| compound | symmetry | system | theory | remark | ΔEf [eV atom⁻¹] | lab value |
|---|---|---|---|---|---|---|
| WVSe2Te2 | P3m1, trigonal | - | rVV10 | - | -0.31 | - |
| UCuNaTe3 | Cmcm, orthorhombic | - | r2SCAN+rVV10 | - | -0.84 | - |
| tetragonal Heusler SnFeRh2 | - | - | r2SCAN+rVV10, corrected for spin-orbit coupling | - | -0.40 | - |
| Pt4Sc4Mg3Li | P-1, triclinic | - | PET-MAD-S 1.6 (machine-learned potential) | - | -0.95 | - |
| ZnHf2 | I4/mmm, tetragonal | - | LDA | - | -0.18 | - |
| InSc6N7 | I4/mmm, tetragonal | - | SCAN+rVV10 | - | -1.94 | - |
| alpha-PbO2-type magnesium hydride | - | Pca2₁ before geometry optimization | SCAN | doubtful: it includes the strain energy of another functional's geometry | -0.28 | MgH2 (rutile, P42/mnm): formation enthalpy -75.3 kJ/mol |
| Ru3Rh | P63/mmc | - | PBEsol | - | 0.04 | - |
| GexMg1−xSe (x = 0.75) | Immm, orthorhombic | randomly substituted solid solution | r2SCAN+rVV10 | The cell didn't keep the structure that is given, since the atoms of one kind of site moved 0.13 Å together, so its values are those of a distorted form; The semilocal gap was 0.16 eV narrower at other k-points than at the end members' valleys, so the gap is too wide by about that | -0.48 | - |
| GaSc3N | Pm-3m, cubic | - | r²SCAN | - | -1.29 | - |
| V5Cr3 | P4/mmm | - | r2SCAN+rVV10 | doubtful: it includes the strain energy of another functional's geometry | 0.02 | - |
| ordered BiSbSe1.5Te1.5 | P2/m, monoclinic | two-dimensional structure, 1 ML | SG4 | doubtful: it includes the strain energy of another functional's geometry | -0.20 | - |